With the Bethe-Salpeter equation (on r2SCAN's bands, from HSE06's gap), we obtain for beta-lithium aluminium hydride (gap: HSE06) a first bright exciton energy (based on the HSE06 gap) of 4.81 eV.